r2SCAN+rVV10 gives Os-189 Moessbauer spectrometry of NaOsCl6 (sodium osmium chloride) [P4_2/m] an Os isomer shift relative to a ¹⁸⁹Ir source of 0.12 mm/s.